{"formula": "C₄H₁₂AgNSe₅", "sg": "Cc", "case": "Ag vacancy migration, ion charge: 1, path: the easiest", "xc": "HSE06 on a learned potential's paths", "activation barrier for hopping [eV]": 0.30}